Calculated properties

When BaGd2ZnO5 (Pnma) is calculated with DFT (r2SCAN), the cell volume V is 514.1 Å³ and the number of atoms in the cell is 36. When cubic NbIr₃ (Pm3̄m) is calculated with DFT (LDA), the cell volume V (Z = 1) is 57.49 Å³. We ran DFT (r2SCAN) on tetragonal Pt₅Cd₃ (P4/mmm) and found that its cell volume V is 132.4 Å³ and its number of formula units Z is 1. When hcp rhenium is calculated with DFT (PBE), the cell volume V (2 atoms) is 29.86 Å³. When Er4Po3S4 (C2/m) is calculated with r²SCAN+rVV10, the cell volume V (22 atoms) is 600.2 Å³. When tetragonal Ga₂AlP₃ (I4̄m2) is calculated with DFT (r2SCAN), the cell volume V (12 atoms) is 243.7 Å³. We ran DFT (PBEsol) on monoclinic Rb₃Tl₃Cl₂Br₄ (Cm) and found that its cell volume V is 862.9 Å³, its number of atoms in the cell is 24 and its volume per atom is 35.95 Å³. We ran DFT (r2SCAN) on trigonal Ru₃As₂ (P3̄m1) and found that its cell volume V (5 atoms) is 76.41 Å³ and its volume per atom is 15.28 Å³.